We ran r2SCAN on Rh<sub>2</sub>IrIn<sub>3</sub> (Cmmm) and found that its 5p-projected electron count per In site in the occupied bands is 2.0 and its occupied In 5p band centre relative to E<sub>F</sub> is -4.51 eV.
We ran r2SCAN on Ni<sub>2</sub>Pd<sub>5</sub>Pt<sub>2</sub> (C2/m) and found that its 3d-projected electron count per Ni site in the occupied bands is 8.6, its occupied Ni 3d band centre relative to E<sub>F</sub> is -2.18 eV, its 4d-projected electron count per Pd site in the occupied bands is 9.3, its occupied Pd 4d band centre relative to E<sub>F</sub> is -2.87 eV, its 5d-projected electron count per Pt site in the occupied bands is 9.0 and its occupied Pt 5d band centre relative to E<sub>F</sub> is -3.14 eV.